| Formula | Space group | Functional | States at the Fermi level [per eV per atom] |
|---|---|---|---|
| Zn₁₅Ag₂Mg₂ | R-3m, No. 166 | DFT-r2SCAN | 0.25 |
| SrZn5 | P6/mmm | DFT-r2SCAN | 0.33 |
| Bi₄MgBa₂Li₃ | P-4m2, No. 115 | r²SCAN+rVV10 | 0.081 |
| Th | Im-3m | DFT-r2SCAN | 1.40 |
| ordered Ba₀.₇₅Sr₀.₂₅Zn | P4/mmm, No. 123 | DFT-r2SCAN | 0.70 |
| Rh₂La₂H₅ | Imma, No. 74 | DFT-r2SCAN | 0.34 |
| Sn₂InMg | P4/mmm, No. 123 | DFT-r2SCAN | 0.45 |
| Ce₂BaRb₃S₆ | C2/m, No. 12 | r²SCAN+rVV10 | 0.91 |
| Ta4SiTe4 | Pbam | r²SCAN+rVV10 | 0.081 |
| Pt₆YCa₅ | Cmmm, No. 65 | DFT-r2SCAN | 0.18 |
| Pu₃PbRb₃S₈ | R-3m, No. 166 | r²SCAN+rVV10 | 0.56 |
| InCu₂Pd₆ | C2/m, No. 12 | DFT-r2SCAN | 0.56 |
| Dy5Au2Sb | I4/mcm | DFT-r2SCAN | 0.76 |
| CaZnSn | Pnma | DFT-r2SCAN | 0.18 |
| Ga₃Ir₂Ni | P4/mmm, No. 123 | DFT-r2SCAN | 0.31 |